Simulation summary

formula	space group	method	result
tetragonal spinel LiZnNbO₄	-	r²SCAN+D4	conventional cell volume 305.8 Å³; number of formula units Z 4
ScOBr	Pmmn	LDA	cell volume V 114.2 Å³; number of atoms in the cell 6; volume per atom 19.04 Å³
CdZn₃S₃Se	R3m	r2SCAN	unit cell volume (hexagonal axes, 24 atoms) 520.8 Å³
Zr₂P₂S	I4/mmm	PET-MAD-S 1.6 (machine-learned potential)	unit cell volume 309.0 Å³; number of atoms in the cell 10
WCr7	P2/m	PBEsol	volume of the unit cell 94.46 Å³; number of atoms in the cell 8
Fe5Co2Ga	P4/mmm	r2SCAN	volume of the conventional unit cell 94.16 Å³; number of formula units Z 1
AgHg₂InS₄	I4̄2m	WC	cell volume (16 atoms) 400.2 Å³; volume per atom 25.01 Å³
Tl3TaS4	I-43m	LDA	cell volume 419.7 Å³; number of formula units Z 2; volume per atom 26.23 Å³
HfTaNbN₃	P3m1	r2SCAN	cell volume V 65.77 Å³; number of formula units Z 1; volume per atom 10.96 Å³
MoNCl	C2/m	vdW-DF-cx	volume of the conventional unit cell (12 atoms) 196.7 Å³
Cs₂RbScCl₆	P2₁/c	r²SCAN+rVV10	volume of the conventional unit cell 665.8 Å³; number of formula units Z 2
AgFe₂O₄	C2/m	r²SCAN+U	unit cell volume 383.6 Å³; number of atoms in the cell 28
Ag3BiSb2S6	P-1	r2SCAN	unit cell volume 559.2 Å³; number of atoms in the cell 24
Er2RhPdH	P4/mmm	r2SCAN	cell volume V 83.05 Å³; number of atoms in the cell 5
cubic SrCl₂	-	optB88-vdW	unit cell volume (12 atoms) 341.5 Å³
L12-ordered Fe₃Pt	-	r2SCAN	unit cell volume (4 atoms) 52.56 Å³
Nb₂BC	Amm2	r²SCAN+rVV10	unit cell volume 87.11 Å³; number of formula units Z 2
Zr₄In₂BO	P3̄m1	PBEsol	unit cell volume 145.2 Å³; number of formula units Z 1; volume per atom 18.16 Å³
CoCu	P-6m2	r2SCAN	volume of the conventional unit cell 22.50 Å³; number of atoms in the cell 2
tetragonal CsPb2Br5	I4/mcm	HSE06+D3	conventional cell volume 1043 Å³; number of atoms in the cell 32
berndtite (SnS₂)	P3̄m1	HSE06+D3	cell volume (3 atoms) 65.34 Å³; volume per atom 21.78 Å³
RuPt₂Zn	P4/mmm	PBEsol	unit cell volume (4 atoms) 56.71 Å³
CaBaZr₂O₆	P4mm	PBE	unit cell volume 148.4 Å³; number of formula units Z 1; volume per atom 14.84 Å³
Ti₅Te	Cmmm	HSE06	cell volume V 210.4 Å³; number of atoms in the cell 12
Zr3GeP	Cmcm	PET-OMAD-S (machine-learned potential)	unit cell volume (Z = 4) 391.0 Å³; volume per atom 19.55 Å³
VPO₅	P4/nmm	BEEF-vdW	volume of the unit cell 178.6 Å³; number of atoms in the cell 14
Sr₂LuAsO₆	Fm3̄m	PBEsol	volume of the conventional unit cell 506.2 Å³; number of formula units Z 4; volume per atom 12.65 Å³
Ba₃NbO₆	P1	r²SCAN+rVV10	unit cell volume (10 atoms) 172.6 Å³
Sc₃N₂S	Immm	SOGGA11	volume of the conventional unit cell (12 atoms) 162.1 Å³
Cs2GaPaSe5	C2/m	r²SCAN+rVV10	volume of the conventional unit cell 1255 Å³; number of atoms in the cell 36
Cu₂InAlTe₄	I4̄2m	r2SCAN	volume of the unit cell 460.8 Å³; number of atoms in the cell 16; volume per atom 28.80 Å³
Tl₃AsO₃	R3m	r2SCAN	unit cell volume (hexagonal axes) 441.6 Å³; number of formula units Z 3; volume per atom 21.03 Å³